Simulation summary

BaCuAg (P-6m2); r²SCAN; unit cell volume (Z = 1) 81.87 Å³; volume per atom 27.29 Å³
Ba2Mg6Si3 (C2/m); r²SCAN; volume of the conventional unit cell 619.5 Å³; number of atoms in the cell 22
Ca3Mg (P4/mmm); r²SCAN; cell volume V 149.5 Å³; number of formula units Z 1
Sr6SeTe5 (C2/m); PBEsol; unit cell volume 839.3 Å³; number of atoms in the cell 24; volume per atom 34.97 Å³
β-Ga2O3 (C2/m); SevenNet-0 (machine-learned potential); cell volume 219.2 Å³; number of formula units Z 4
Ag3TeSe3Br (R3m); HSE06; cell volume V (hexagonal axes) 701.8 Å³; number of atoms in the cell 24
Ga3Al3Te2SeS3 (P31m); rVV10; unit cell volume (Z = 1) 311.5 Å³
TcC (Pm-3m); r²SCAN; unit cell volume (6 atoms) 68.64 Å³
NbMo (Cmmm); PBE; unit cell volume (4 atoms) 67.29 Å³; volume per atom 16.82 Å³
Ca3Pd3Al (Cmcm); r²SCAN; unit-cell volume (Z = 4) 625.2 Å³
CuNiAl4Ru4 (P4/m); PBEsol; volume of the conventional unit cell 127.9 Å³; number of atoms in the cell 10
TiNiSi3 (Cmmm); r²SCAN; cell volume V 282.8 Å³; number of formula units Z 4; volume per atom 14.14 Å³